Calculations on Mo2 S6 Ta1 (Cm) with rev-vdW-DF2 yield a unit-cell volume (Z = 2) of 326.1 Å³.
Calculations on NiAs-type nickel bismuthide with DFT (PBE) yield a unit-cell volume (4 atoms) of 80.63 Å³.